Within DFT-PBEsol, Al2CS (P-4m2) is found to have a CBM effective mass of 0.26 m_0.

Within DFT-r2SCAN, AgScV2O7 (C2) is found to have a nearest-neighbour bond length d(V–O) of 1.68 Å, a nearest-neighbour bond length d(Sc–O) of 2.08 Å and a nearest-neighbour bond length d(Ag–O) of 2.33 Å.

AuAsO4 (C2/c) was studied in DFT-HSE06, where its calculated band-gap energy equals 3.72 eV.

Fd-3m Si(100) on Pnma CsPbBr3(010) was studied in r2SCAN+rVV10 with HSE06 band edges, where its Ev(film) - Ev(substrate) equals 0.00909 eV and its Ec(film) - Ec(substrate) equals -0.542 eV.

LiTb5Sn3 (P63/mcm) was studied in DFT-r2SCAN, where its reflectance at 450 nm equals 42 %, its reflectance at 550 nm equals 46 %, its reflectance at 633 nm equals 49 % and its reflectance at 650 nm equals 49 %.

Within r2SCAN+rVV10, cubic AlP(100) with an orthorhombic SrCaSi(001) overlayer is found to have a shortest interatomic distance across the interface of 2.23 Å and an interfacial dipole of -3.22 eV.

Within r2SCAN+rVV10, Cs3AcSc2Te6 (C2/m) is found to have an average Bader charge of Cs of 0.75 e, an average Bader charge of Sc of 1.73 e, an average Bader charge of Ac of 1.90 e and an average Bader charge of Te of -1.27 e.

Within DFT-r2SCAN, NiPd5As (P4/mmm) is found to have a ρλ product along the least favorable axis of 21.0 ×10⁻¹⁶ Ω m².

Within r2SCAN+U shifted to the HSE06 gap, AgVF5 (C2/c) is found to have a static refractive index n(0) of 1.74, a high-frequency dielectric constant of 3.02, a refractive index at 589 nm of 1.85, an optical birefringence (λ → ∞) of 0.323, a birefringence Δn at 589 nm of 0.497 and an E_onset (direct absorption, α = 1/μm) of 2.41 eV.

C14H18N4Se2 (P-1) was studied in r2SCAN+rVV10, where its me* (DOS) equals 8.3 m_0, its Nc at room temperature equals 6.1e+20 cm⁻³, its energy separation to the next conduction band equals 0.01 eV, its effective mass of a hole (m*h) equals 6.5 m_0, its density of states effective mass of holes equals 6.9 m_0 and its effective density of states for holes at room temperature equals 4.6e+20 cm⁻³.

Within DFT-r2SCAN, Sr3UN4 (P2/c) is found to have a C11 of 184 GPa, a C12 of 55.3 GPa, a C13 of 59.3 GPa, a C22 of 207 GPa, a C23 of 62.4 GPa and a C33 of 208 GPa.

Within DFT-HSE06, Li2RuNbO6 (P2/c) is found to have a calculated band-gap energy of 2.49 eV.

Within r2SCAN+rVV10, amorphous La24.3Al19.1O39.6N17 (remark: a learned potential made the glass) is found to have a specific heat capacity in the harmonic approximation at 100 K of 0.179 kJ/(kg K), a specific heat capacity in the harmonic approximation at 150 K of 0.258 kJ/(kg K), a specific heat capacity in the harmonic approximation at 200 K of 0.319 kJ/(kg K), a specific heat capacity in the harmonic approximation at 250 K of 0.365 kJ/(kg K), a specific heat capacity in the harmonic approximation at room temperature of 0.399 kJ/(kg K) and a specific heat capacity in the harmonic approximation at 400 K of 0.442 kJ/(kg K).

A Cl substitutional on Se in InSbSe (Cm) (Wyck. 2a, frac. coords. 0.89 0 0.22, most defect-favoring growth limit) was studied in r2SCAN+rVV10 with HSE06 band edges, where its charge-state +1 formation energy (EF at the VB maximum) equals -0.02 eV, its charge-state 0 formation energy (EF at the VB maximum) equals 1.43 eV, its charge-state -1 formation energy (EF at the VB maximum) equals 2.48 eV, its charge-state -2 formation energy (EF at the VB maximum) equals 4.34 eV and its charge-state -3 formation energy (EF at the VB maximum) equals 6.33 eV.

Within HISS, NiCu2Pt (P4/mmm) is found to have an electronic density of states near the Fermi level (within about 0.2 eV) of 0.429 states/eV per atom and an average Fermi velocity of 6.644 10⁵ m/s.

Ti5TaSb2 (P-4m2) was studied in DFT-r2SCAN, where its calculated Eg^SOC equals 0.00 eV.